[HSE06+SOC] Ba2Mg2Sb3 (space group No. 12), hole carriers: highest power factor over relaxation time (300 K) = 7.1 ×10¹⁰ W/(m K² s), highest power factor over relaxation time (600 K) = 12 ×10¹⁰ W/(m K² s), highest power factor over relaxation time (900 K) = 16 ×10¹⁰ W/(m K² s)
[r2SCAN+rVV10] AgCuIn2Te4 (space group I-4), at 300 K: median free path (heat carriers) = 110 nm, median speed (heat carriers) = 1.7 km/s, median lifetime (heat carriers) = 53 ps
[r²SCAN] epsilon-cobalt metal (space group No. 213) (remark: without LO-TO splitting): highest zone-center phonon frequency = 322 cm⁻¹
[r²SCAN] Na2EuF6 (space group No. 38): net magnetic moment = 0.6 μB per atom
[r²SCAN] K8Pd3H8 (space group C2/m): nearest neighbours (Pd–H) = 1.68 Å, nearest neighbours (K–H) = 2.73 Å
[r²SCAN] Bi3ScMo2O12 (space group C2/c): electron Frohlich coupling = 6.17, hole Frohlich coupling = 3.93, hole polaron binding = 200 meV, mean longitudinal polar phonon = 48 meV
[r²SCAN] Mn3Pd7Cu2 (space group No. 69): net magnetic moment = 0.0 μB per atom
[r²SCAN] NaCu4Cd2ZnGa4 (space group No. 127), (001) facet: work function = 3.7 eV